Computed values

Compound  Symmetry  Method  Result
cadmium metal  I4/mmm, #139  PET-OMAD-S (machine-learned potential)  volume of the unit cell 42.57 Å³; number of atoms in the cell 2
CoThV₂O₈  I4̄m2, #119  r2SCAN+U  volume of the unit cell (Z = 2) 320.2 Å³; volume per atom 13.34 Å³